Computed values

Within r²SCAN, SrZn₂Ga₃ (space group P6/mmm) is found to have a g(E_F) of 0.33 per eV per atom.
Within r²SCAN, an Al–vacancy defect pair (AlZn–VSe) in zinc selenide (remark: the host may rearrange around Al_Zn–v_Se(0)) is found to have a metastable transition level ε(+/0) measured from the VBM of 1.75 eV.